{"compound": "Er2Co3Ga9", "space_group": "Cmcm, orthorhombic", "method": "r2SCAN", "unit cell volume [Å³]": 849.5, "number of atoms in the cell": 56}
{"compound": "vacancy-ordered double perovskite K2PdCl6", "space_group": "Fm-3m", "method": "r2SCAN+rVV10", "unit cell volume [Å³]": 891.0, "number of atoms in the cell": 36, "volume per atom [Å³]": 24.75}